First-principles data

α-trisilicon tetranitride, Zn_Si, crystallographic site 6c, frac. coords. [0.09, 0.83, 0.29] by r²SCAN with HSE06 band edges (remark: further charges may be stable) -> N_unpaired (q = -1) 1, N_unpaired (q = -2) 0.00